crystal & symmetry & method & net spin moment (with spin-orbit coupling) [μB per formula unit] \\
\hline
Sn$_2$Ti$_3$Mn$_3$Li$_4$O$_{16}$ & Cm, No. 8 & r²SCAN+U & 5.00 \\
Ce3RhPt2InPb2 & Amm2 & DFT (r2SCAN) & 1.26 \\
La4RuSb & P21/m & DFT (r2SCAN) & 0.51 \\